DFT results

crystal  space group  system  theory  remark  result  experiment
HfZrO4  Pc, monoclinic  W–vacancy complex (W_Hf–v_Hf), ordered mixed crystal  PBE0  W_Hf–v_Hf can rearrange into a lower defect; a level of W_Hf–v_Hf may be missing  (-2/-3) level relative to the valence band maximum 4.26 eV  -
rhombohedral PtO2N2  R-3m, rhombohedral  C incorporated on the O sublattice (C_O)  HSE06  further charges may be stable  (0/-1) level relative to the valence band maximum 2.21 eV; (0/-1) level's depth below the conduction band minimum 1.14 eV  -
Si2SeS3  Cm  P on Si's site  r²SCAN+rVV10 with HSE06 band edges  -  (+1/0) level relative to the valence band maximum 1.72 eV; (+1/0) level's depth below the conduction band minimum 1.77 eV; (0/-1) level relative to the valence band maximum 2.19 eV; (0/-1) level's depth below the conduction band minimum 1.30 eV  -
tetragonal Ba13Sn8Si6As22  I-42m, tetragonal  missing As atom (v_As), atomic position 8i: 0.17, 0.17, 0.97  r²SCAN+rVV10 with HSE06 band edges  -  (+1/-1) level relative to the valence band maximum 0.84 eV; (+1/-1) level's depth below the conduction band minimum 0.34 eV  -
chalcopyrite ZnSiAs2  -  As-on-Zn antisite defect (As_Zn)  DD-RSH-CAM  -  (+2/+1) level relative to the valence band maximum 0.26 eV; (+2/+1) level's depth below the conduction band minimum 1.50 eV; (+1/0) level relative to the valence band maximum 1.22 eV; (+1/0) level's depth below the conduction band minimum 0.55 eV; (0/-1) level relative to the valence band maximum 1.35 eV; (0/-1) level's depth below the conduction band minimum 0.42 eV  -
tetragonal Li2GeF6  P42/mnm, tetragonal  missing F atom (v_F), 4f site at (0.28, 0.28, 0)  DD-RSH-CAM  -  (+1/0) level relative to the valence band maximum 9.36 eV; (+1/0) level's depth below the conduction band minimum 4.32 eV; (0/-1) level relative to the valence band maximum 9.54 eV; (0/-1) level's depth below the conduction band minimum 4.13 eV  -
rutile GeO2  -  As–N complex (As_Ge–N_O)  HSE06  As_Ge–N_O(+4) has rearranged away from the named sites; As_Ge–N_O(+4) may not be converged  (+4/+1) level relative to the valence band maximum 0.23 eV; (+4/+1) level's depth below the conduction band minimum 3.51 eV  -
4H-SiC  P63mc  interstitial Ta  r²SCAN with HSE06 band edges  -  (+2/+1) level relative to the valence band maximum 1.75 eV; (+2/+1) level's depth below the conduction band minimum 1.39 eV; (+1/0) level relative to the valence band maximum 2.49 eV; (+1/0) level's depth below the conduction band minimum 0.65 eV; (0/-1) level relative to the valence band maximum 2.83 eV; (0/-1) level's depth below the conduction band minimum 0.31 eV  -
orthorhombic BaYCuTe2Se  Cmcm, orthorhombic  missing Cu atom (v_Cu)  r²SCAN+rVV10 with HSE06 band edges  -  (0/-1) level relative to the valence band maximum 0.03 eV; (0/-1) level's depth below the conduction band minimum 1.24 eV  -
NaBH4  P42/nmc  interstitial H  HSE06  -  (+1/-1) level relative to the valence band maximum 4.25 eV; (+1/-1) level's depth below the conduction band minimum 3.37 eV  -
Nd(SO4)(OH)  P21/c  N on O's site, site 4e at 0.2 0.07 0.95  HSE06  4f levels left out  (0/-1) level relative to the valence band maximum 2.77 eV; (0/-1) level's depth below the conduction band minimum 4.61 eV  -
orthorhombic SrCaSn  Pnma, orthorhombic  La incorporated on the Ca sublattice (La_Ca)  r²SCAN with HSE06 band edges  -  (+1/0) level relative to the valence band maximum 0.66 eV; (+1/0) level's depth below the conduction band minimum 0.01 eV  -
triclinic BiCuW2O8  P-1, triclinic  missing O atom (v_O), atomic position 2i: 0.5, 0.73, 0.92  HSE06  -  (-1/-2) level relative to the valence band maximum 1.81 eV; (-1/-2) level's depth below the conduction band minimum 0.54 eV  -
orthorhombic BaNb2O6  Pbam, orthorhombic  interstitial H atom (H_i)  DD-RSH-CAM  -  (+1/0) level relative to the valence band maximum 4.65 eV; (+1/0) level's depth below the conduction band minimum 0.48 eV; (0/-1) level relative to the valence band maximum 4.77 eV; (0/-1) level's depth below the conduction band minimum 0.36 eV  -
tetragonal ZnGa2Se4  P-42m, tetragonal  Ga-on-Zn antisite defect (Ga_Zn)  r²SCAN with HSE06 band edges  -  (+1/0) level relative to the valence band maximum 2.15 eV; (+1/0) level's depth below the conduction band minimum 0.02 eV  -
CuCdGaS3  Cm  Si on Ga's site  r²SCAN with HSE06 band edges  -  (+1/0) level relative to the valence band maximum 1.39 eV; (+1/0) level's depth below the conduction band minimum 0.02 eV  -
Ca3WO6  R-3  Ni on W's site, site 3a at 0 0 0  DD-RSH-CAM  -  (+1/0) level relative to the valence band maximum 2.70 eV; (+1/0) level's depth below the conduction band minimum 3.75 eV; (0/-1) level relative to the valence band maximum 2.71 eV; (0/-1) level's depth below the conduction band minimum 3.74 eV; (-1/-2) level relative to the valence band maximum 3.50 eV; (-1/-2) level's depth below the conduction band minimum 2.95 eV  -
monoclinic Cu3Ga3Te4Se2  C2, monoclinic  Mg incorporated on the Ga sublattice (Mg_Ga), Wyckoff 4c, x = 0.04, y = 0.5, z = 0.79  HSE06  -  (0/-1) level relative to the valence band maximum 0.03 eV; (0/-1) level's depth below the conduction band minimum 1.28 eV  -
alpha-quartz SiO2  P3221, trigonal  N–Cu complex (N_O–Cu_i)  PBE0  the host may rearrange around N_O–Cu_i(-2)  (0/-2) level relative to the valence band maximum 7.21 eV  -
triclinic YAg2GaS4  P1, triclinic  missing Ag atom (v_Ag), Wyckoff site 1a, x = 0.22, y = 0.94, z = 0.44  HSE06  further charges may be stable  (0/-1) level relative to the valence band maximum 0.39 eV; (0/-1) level's depth below the conduction band minimum 1.36 eV  -
cubic Ga7AlAs8  F-43m, cubic  As-on-Al antisite defect (As_Al)  r²SCAN with HSE06 band edges  further charges may be stable  (+2/+1) level relative to the valence band maximum 0.37 eV; (+2/+1) level's depth below the conduction band minimum 1.09 eV; (+1/0) level relative to the valence band maximum 0.83 eV; (+1/0) level's depth below the conduction band minimum 0.63 eV  -
10H-ZnS  -  P incorporated on the S sublattice (P_S), 2b site (1/3, 2/3, 0.88)  r²SCAN with HSE06 band edges  -  (0/-1) level relative to the valence band maximum 1.13 eV; (0/-1) level's depth below the conduction band minimum 2.25 eV  ZnS (phase not stated): defect level above the valence band 550 meV (for P, acceptor)
monoclinic CsSbPo2  P21/c, monoclinic  Sr incorporated on the Cs sublattice (Sr_Cs)  r²SCAN+rVV10 with HSE06 band edges  -  (+1/0) level relative to the valence band maximum 0.74 eV; (+1/0) level's depth below the conduction band minimum 0.01 eV  -
monoclinic HfO2  P21/c, monoclinic  In–Si complex (In_Hf–Si_Hf)  PBE0  -  (0/-1) level relative to the valence band maximum 1.50 eV  -
Sr2Bi2O2Se3  C2/m  Pb on Bi's site  HSE06  -  (0/-1) level relative to the valence band maximum 0.00 eV; (0/-1) level's depth below the conduction band minimum 1.69 eV  -
cubic MgHg3Te4  P-43m, cubic  La incorporated on the Hg sublattice (La_Hg)  DD-RSH-CAM  -  (+1/0) level relative to the valence band maximum 1.01 eV; (+1/0) level's depth below the conduction band minimum 0.00 eV  -
tetragonal AlTaO4  I41md, tetragonal  Ti incorporated on the Ta sublattice (Ti_Ta)  HSE06  further charges may be stable  (-1/-2) level relative to the valence band maximum 4.01 eV; (-1/-2) level's depth below the conduction band minimum 0.26 eV  -
Ba2AlNbO6  Fm-3m  Tm on Ba's site  HSE06  further charges may be stable; 4f levels left out  (+1/0) level relative to the valence band maximum 3.89 eV; (+1/0) level's depth below the conduction band minimum 0.59 eV  -
Ti33.33O66.67 glass  -  S incorporated on the Ti site (S_Ti), site average  r2SCAN  the same calculation in HSE06 failed its lab check; a learned potential made the glass  (+2/+1) level relative to the valence band maximum 2.82 eV; (+1/0) level relative to the valence band maximum 1.62 eV; (0/-1) level relative to the valence band maximum 3.00 eV; (+2/0) level relative to the valence band maximum 2.22 eV  -
pyrite-type MgSe2  -  Br incorporated on the Se sublattice (Br_Se)  HSE06  -  (+1/0) level relative to the valence band maximum 0.54 eV; (+1/0) level's depth below the conduction band minimum 2.09 eV; (0/-1) level relative to the valence band maximum 1.36 eV; (0/-1) level's depth below the conduction band minimum 1.28 eV  -
hexagonal La2O3  P-3m1  Al on La's site next to Zr on La's site  r2SCAN  -  (+1/-1) level relative to the valence band maximum 3.92 eV  -
monoclinic Zn4V2O9  P21, monoclinic  Zn-on-vanadium antisite defect (Zn_V), Wyckoff site 2a, x = 0.14, y = 0.17, z = 0.0  r²SCAN with HSE06 band edges  -  (-2/-3) level relative to the valence band maximum 1.84 eV; (-2/-3) level's depth below the conduction band minimum 2.15 eV  -